Compound	Symmetry	Functional	Result
Hg4STe3	P3m1	Stillinger-Weber (force field)	cell volume V 250.2 Å³; number of formula units Z 1
AgBiP2Se6	R3	DFT-r2SCAN	unit cell volume (hexagonal axes, 30 atoms) 815.1 Å³
ZrRuCoSi2	I-4m2	DFT-PBEsol	conventional cell volume 142.7 Å³; number of atoms in the cell 10
L10 FePt	-	DFT-HSE06	unit cell volume (Z = 1) 28.36 Å³
Zr3TiSe8	Pmm2	PBE+D3(BJ)	cell volume V 297.9 Å³; number of formula units Z 1; volume per atom 24.82 Å³
Ca2Zn3	P-3m1	vdW-DF-cx	cell volume V (5 atoms) 118.6 Å³
TbHoSi2O7	C2	DFT-r2SCAN	cell volume (22 atoms) 286.0 Å³
L10 AuCu	-	DFT-PBEsol	unit cell volume (2 atoms) 28.43 Å³